Calculated properties

formula & symmetry & method & remark & net moment [μB/formula unit] \\
\hline
ThNiP$_{2}$ & P4/nmm & r²SCAN & the magnetic order is undecided & 0.00 \\
Bi$_{2}$AsSe$_{2}$ & C2/m & r2SCAN+rVV10 & - & 0.00 \\
Na$_{2}$SrAs$_{2}$ & I4/mmm & HSEsol & - & 0.00 \\
hexagonal Pd$_{2}$Ge & P-62m & rev-vdW-DF2 & - & 0.00 \\
CoGaGe & Pnma & r²SCAN & - & 0.00 \\
Fe5CoAl2 & Pbam & LDA (VWN) & another spin order may be lower & 12.48 \\
DyIr3B2 & P6/mmm, #191 & r²SCAN & 4f moments left out & 0.00 \\
Mo$_{5}$Co & Cmmm & r²SCAN & another spin order may be lower & 2.40 \\
TiNiBe & Cmcm & r²SCAN & the magnetic order is undecided & 0.46 \\
KScS$_{2}$ & R-3m & r²SCAN & - & 0.00 \\
Fe2Pd3Ni3 & Pmmm & vdW-DF & - & 9.12 \\
FeNi$_{3}$ & I4/mmm & GGA-PBEsol & not the ground state; doubtful & 0.00 \\